compound; symmetry; method; zero-point energy by r2SCAN [meV per atom]; top of the phonon spectrum by r2SCAN [cm⁻¹]; lowest phonon among the waves that double the cell (negative if imaginary) by r2SCAN [cm⁻¹]; ratio of the lowest phonon gap's upper edge to its lower (1 if there is no gap) by r2SCAN; harmonic heat capacity per volume at 298 K by r2SCAN [MJ/(m³·K)]
Ni₃TeO₆; R3; harmonic phonons (r2SCAN, with PBEsol+U's Born charges); 68.8; 684; 110; 1.05; 3.03